Simulation summary

KMgP (space group P4/nmm), carriers: electrons by PBEsol, with the gap widened to HSE06's -> electronic part of the relative permittivity after widening the bandgap to that of HSE06 5.4, static dielectric constant with the band gap corrected to the HSE06 value 10.6
NaLiTe (space group P4/nmm), carriers: electrons by PBEsol, with the gap widened to HSE06's -> electronic part of the relative permittivity after widening the bandgap to that of HSE06 4.7, static dielectric constant with the band gap corrected to the HSE06 value 9.9
Rb₂PtICl₃ (space group Amm2) by PBEsol, with the gap widened to HSE06's -> electronic part of the relative permittivity after widening the bandgap to that of HSE06 2.8, static dielectric constant with the band gap corrected to the HSE06 value 5.3
2H-PbI2 (space group P-3m1), carriers: electrons by PBEsol, with the gap widened to HSE06's -> electronic part of the relative permittivity after widening the bandgap to that of HSE06 5.7, static dielectric constant with the band gap corrected to the HSE06 value 18.1
Ba₂AuBi (space group Fm3̄m), carriers: holes by PBEsol, with the gap widened to HSE06's -> electronic part of the relative permittivity after widening the bandgap to that of HSE06 19.8, static dielectric constant with the band gap corrected to the HSE06 value 35.4
BCT-ZnO, carriers: electrons by PBEsol, with the gap widened to HSE06's -> electronic part of the relative permittivity after widening the bandgap to that of HSE06 3.9, static dielectric constant with the band gap corrected to the HSE06 value 8.7